First-principles data

TASK predicts that PbS [R3m] has a calculated smallest valence-to-conduction band gap at the same k-point of 2.921 eV. As measured, PbS (rocksalt, Fm-3m) has a smallest direct gap of 0.41 eV (300 K).

r2SCAN gives Ba6IrPtAu2 [R3] (remark: metallic, and in good metals electrons carry most of the heat) a ratio of bulk modulus to shear modulus of 2.76, a P-wave velocity VP of 2.45 km/s, a sound velocity vT (shear mode) of 1.21 km/s, a mean sound speed of 1.36 km/s, a Debye temperature θD of 117 K and a minimal lattice thermal conductivity (k_min) of 0.23 W/(m·K).

r2SCAN+U predicts that Mn2FeMoO6 [P1] has a magnetization M of 0.40 μB per atom.

PBEsol predicts that GaIn4AsBi4 [R3m] has a ΔEf of 0.07 eV atom⁻¹.

r2SCAN predicts that the (101) face of TbPS4 (terbium thiophosphate) [I41/acd] (3 S termination above Tb2S2, from the bulk band edges) (remark: 4f levels left out) has a surface ionization potential of 6.24 eV.

r2SCAN+rVV10 gives C24H12F8I2N6O2 [P-1] a calculated min. direct gap (incl. SOC) of 1.86 eV.

r2SCAN predicts that Sr2NiRh3Sn4 [P-4m2] has a mean atoms-in-molecules (AIM) basin volume for Sr of 18.9 Å3, a mean atoms-in-molecules (AIM) basin volume for Ni of 17.7 Å3, a mean atoms-in-molecules (AIM) basin volume for Rh of 24.2 Å3 and a mean atoms-in-molecules (AIM) basin volume for Sn of 23.1 Å3.

r2SCAN+U+rVV10 gives Ni2Te3O8 [C2/c] a calculated band-gap energy of 3.29 eV.

HSE06 gives Ga4C3 [R-3m] (biaxial ε∥ = -0.8%, (0001) plane) (remark: without LO-TO splitting) a highest phonon wavenumber at q = 0 (without LO–TO splitting) of 699 cm⁻¹.

LDA gives KNa4I5 [R-3m] a mean atomic volume of 32.8 Å³ per atom.

r2SCAN+rVV10 predicts that InS (indium monosulfide) [P41212] has a ΔEf of -0.69 eV atom⁻¹. Experimentally, InS (Pnnm) has a formation enthalpy of -33 kcal/mol (298 K).

r2SCAN predicts that Ba3Au4In4 [Immm] has a C44 of 17.0 GPa, a C55 of 13.2 GPa and a C66 of 41.7 GPa.

PET-OMat-S (machine-learned potential) gives AuCu I a lowest q = 0 optical phonon frequency ν_opt (minus sign if imaginary) of 147.0 cm⁻¹.

r2SCAN predicts that MgCr2Ir3 [P4/mmm] has a n(Cr 3d) per atom summed over filled states of 4.9, an EF-referenced center of mass of the occupied Cr 3d partial DOS of -2.19 eV, a n(Ir 5d) per atom summed over filled states of 8.1 and an EF-referenced center of mass of the occupied Ir 5d partial DOS of -3.01 eV.

r2SCAN predicts that YCu2O4 [C2/c] has a dE_g/dP of -4.6 meV/GPa, a calculated band gap volume deformation potential of 0.79 eV, a calculated V(∂Eg^dir/∂V) of 0.65 eV, a volume dependence of the magnetic moment, ∂ln m/∂ln V of 0.18 and a bulk modulus −V(∂P/∂V) of 170 GPa.

HSE06 gives BaZn2Al [R-3m] a mean atomic volume of 25.8 Å³ per atom.